Computed values

According to r2SCAN meta-GGA, CsMnN<sub>2</sub> (Fd-3m) has a unit cell volume (32 atoms) of 524.5 Å³ and a volume per atom of 16.39 Å³.
At the MACE-MPA-0 (machine-learned potential) level, Ag<sub>3</sub>AlNi (Cm) shows a unit cell volume (Z = 2) of 160.9 Å³ and a volume per atom of 16.09 Å³.
At the MACE-MPA-0 (machine-learned potential) level, Al<sub>6</sub>CuIr (P-6m2) shows a volume of the conventional unit cell (8 atoms) of 123.6 Å³ and a volume per atom of 15.45 Å³.
At the r2SCAN meta-GGA level, Mg4Ag2Au (R-3m) shows a volume of the unit cell (hexagonal axes, 21 atoms) of 411.6 Å³.
At the DFT (PBEsol) level, MgZrPbO5 (P-1) shows a cell volume V (Z = 2) of 203.9 Å³.
According to r2SCAN+rVV10, Ba<sub>2</sub>SnTe<sub>3</sub> (C2/c) has a volume of the unit cell of 963.8 Å³ and a number of atoms in the cell of 24.
At the r2SCAN+rVV10 level, CoRh<sub>2</sub>Se<sub>4</sub> (Fd-3m) shows a volume of the unit cell of 1084 Å³ and a number of atoms in the cell of 56.
At the r2SCAN meta-GGA level, BaBrF (Pnma) shows a volume of the unit cell of 378.4 Å³, a number of formula units Z of 4 and a volume per atom of 31.53 Å³.
At the DFT (PBEsol) level, Co<sub>2</sub>LaNi<sub>8</sub>Th (P6/mmm) shows a conventional cell volume (Z = 1) of 162.4 Å³.
According to GAM, Hg<sub>5</sub>Se<sub>2</sub>Te<sub>3</sub> (R3m) has a volume of the conventional unit cell (hexagonal axes, 30 atoms) of 1105 Å³.
According to r2SCAN+rVV10, silver tetrathioarsenate (Pmn2<sub>1</sub>) has a unit cell volume of 349.0 Å³ and a number of formula units Z of 2.
According to DFT-LDA, CdCu<sub>2</sub>HfSe<sub>2</sub>Te<sub>2</sub> (Fmm2) has a volume of the conventional unit cell of 809.5 Å³ and a number of atoms in the cell of 32.
According to DFT-LDA, Ba<sub>2</sub>H<sub>6</sub>Zn (Fm-3m) has a cell volume (Z = 4) of 457.9 Å³.
According to r2SCAN+D3(BJ), CS<sub>2</sub>Zr<sub>2</sub> (I4/mmm) (remark: doubtful) has a cell volume V of 207.2 Å³ and a number of formula units Z of 2.
According to r2SCAN+D3(BJ), PSr<sub>2</sub> (R-3m) has a conventional cell volume (hexagonal axes, 9 atoms) of 376.5 Å³.
At the DFT (PBEsol) level, In2AlGaS6 (R3) shows a volume of the unit cell (hexagonal axes) of 591.2 Å³ and a number of formula units Z of 3.